Calculated properties

Q: What does r2SCAN give for monoclinic bismuth scandate?
A: The minimum scandium–oxygen bond distance d_min is 2.08 Å and the minimum bismuth–oxygen bond distance d_min is 2.17 Å.

Task: estimate the r2SCAN result for Y4Mg3In (Im-3m).
Answer: total magnetic moment per atom 0.00 μB/atom

Task: estimate the PBEsol result for L12 Ag3Mg (Pm-3m) (remark: without LO-TO splitting).
Answer: ω_max(Γ) 227 cm^-1

Task: estimate the r2SCAN+D3(BJ) result for a 2D sheet of VSe2H (parallel-stacked bilayer, Se on top of Se).
Answer: interlayer binding energy E_b of the two sheets 0.325 J m⁻²